{"compound": "CsAc(CO3)2", "space_group": "C2/c", "method": "r2SCAN meta-GGA", "distance to the next valence band [eV]": 0.00}
{"compound": "orthorhombic SrLaZn4", "space_group": "Pmmm", "method": "r2SCAN meta-GGA", "mean Bader charge (Sr) [e]": 1.35, "mean Bader charge (La) [e]": 1.40, "mean Bader charge (Zn) [e]": -0.69}
{"compound": "trigonal Rb2TcF6", "space_group": "P-3m1", "method": "r²SCAN shifted to the HSE06 gap", "onset of direct absorption at 1 per μm [eV]": 4.52, "calculated onset above band gap [eV]": 0.06, "onset of direct absorption at 10 per μm [eV]": 7.45, "direct absorption at 589 nm [per μm]": 0.00, "efficiency of an ideal solar cell 0.5 μm thick by direct absorption [%]": 0.0}
{"compound": "orthorhombic Ca3Ge2Si2", "space_group": "Immm", "method": "r2SCAN meta-GGA", "absorption of a small sphere in water (400 to 700 nm) [μm²/μm³]": 10, "absorption of a small sphere in water (700 to 1350 nm) [μm²/μm³]": 13}
{"compound": "Na3P", "space_group": "P63cm", "method": "r2SCAN meta-GGA", "electrons per atom (filled shells, P 3p)": 4.8, "band centre from the valence band top (filled shells, P 3p) [eV]": -0.81}
{"compound": "monoclinic CaAs2", "space_group": "P21/m", "system": "temp. 300 K", "method": "r2SCAN meta-GGA", "lattice thermal conductivity within one 100 nm grain (a) [W/(m K)]": 1.6, "lattice thermal conductivity within one 100 nm grain (b) [W/(m K)]": 4.4, "lattice thermal conductivity within one 100 nm grain (c) [W/(m K)]": 1.3}
{"compound": "monoclinic Sr2Ti4O9F2", "space_group": "C2/m", "method": "r2SCAN meta-GGA", "elastic constant (C46) [GPa]": 5.4}
{"compound": "rhombohedral Mg5Ag5Zn2", "space_group": "R-3m", "method": "r2SCAN meta-GGA", "shear modulus [GPa]": 25.5, "Young's modulus [GPa]": 68.3, "Poisson ratio": 0.34, "density [g/cm³]": 6.05, "hydrostatic bulk modulus [GPa]": 70.2, "universal anisotropy index": 1.9}
{"compound": "monoclinic Ca4MgZnO6", "space_group": "C2/m", "method": "DFT (PBEsol)", "static dielectric constant": 19}
{"compound": "CaZnF4", "space_group": "I41/a", "system": "at 300 K", "method": "r2SCAN meta-GGA", "lattice thermal conductivity within one 100 nm grain (a) [W/(m K)]": 2.2, "lattice thermal conductivity within one 100 nm grain (b) [W/(m K)]": 2.2, "lattice thermal conductivity within one 100 nm grain (c) [W/(m K)]": 1.6}
{"compound": "TiAl3-type VPt3", "method": "DFT (PBEsol)", "bulk modulus [GPa]": 279}
{"compound": "Ba3(BO3)As", "space_group": "P63/mmc", "system": "C on As's site", "method": "r²SCAN with HSE06 band edges", "unpaired electrons (charge +2)": 3, "unpaired electrons (charge +1)": 2, "unpaired electrons (charge 0)": 1, "unpaired electrons (charge -1)": 0.00}